crystal  space group  system  functional  result
CoPd5  Cmmm  -  PET-OMat-S (machine-learned potential)  lowest zone-centre optic mode frequency (negative when imaginary) 119.6 cm-1
Al$_{6}$PSb$_{5}$  Pmm2  -  r2SCAN  lowest zone-centre optic mode frequency (negative when imaginary) 52.67 cm-1; average κ$_{L}$ at 300 K 28.73 W m-1 K-1; lattice thermal conductivity (κ$_{xx}$ + κ$_{yy}$ + κ$_{zz}$)/3 at 300 K with one isotope per element 29.32 W m-1 K-1
GeSnS2Se2  Cm  on the lattice of ZrSnS2Se2  rVV10  lowest zone-centre optic mode frequency (negative when imaginary) 62.48 cm-1
TiMoC$_{2}$  R3m  -  HSE06  lowest zone-centre optic mode frequency (negative when imaginary) 229.2 cm-1
VZrPtS6  P3m1  -  HSE06+D3(BJ)  lowest zone-centre optic mode frequency (negative when imaginary) 35.91 cm-1
ordered RbIn$_{0.5}$Al$_{0.5}$S$_{2}$  P2/m  -  r2SCAN  lowest zone-centre optic mode frequency (negative when imaginary) 63.33 cm-1; ⟨ε$_{∞}$⟩ 4.902; mean long-wavelength refractive index 2.214
Ag2CuTaTe4  P-42m  -  SevenNet-l3i5 (machine-learned potential)  lowest zone-centre optic mode frequency (negative when imaginary) 26.48 cm-1
tetragonal YNbO$_{4}$  I4$_{1}$/a  +1.6% equibiaxial strain in (001)  r2SCAN  lowest zone-centre optic mode frequency (negative when imaginary) 117.8 cm-1; ⟨ε$_{∞}$⟩ 4.391; mean long-wavelength refractive index 2.096; double refraction (n$_{e}$ − n$_{o}$) -0.077